PBEsol+DMFT gives ordered SnVS$_{0.5}$Se$_{3.5}$ [P3m1, no. 156] a coefficient of the T-linear term in the electronic heat capacity of 15.636 mJ/(mol K²).
PBEsol+DMFT gives ordered TaW$_{4.5}$Mo$_{0.5}$ [P-3m1, no. 164] (under biaxial strain of -1.6% in the (11-20) plane) a coefficient of the T-linear term in the electronic heat capacity of 4.944 mJ/(mol K²).
PBEsol+DMFT gives VSn2Se4Te2 [C2/m] (remark: not the ground state) a coefficient of the T-linear term in the electronic heat capacity of 40.797 mJ/(mol K²).
PBEsol+DMFT gives Cr$_{3}$W$_{3}$B$_{8}$ [P-1, no. 2] a coefficient of the T-linear term in the electronic heat capacity of 24.99 mJ/(mol K²).